Calculated properties

cubic Cd3ZnSe4 [P-43m] was studied in PET-OMAD-S (machine-learned potential), where its unit cell volume equals 212.8 Å³ and its number of formula units Z equals 1.

Within DFT (PBE), Pb2MgMoO6 [C2/m] is found to have a cell volume (Z = 2) of 258.9 Å³.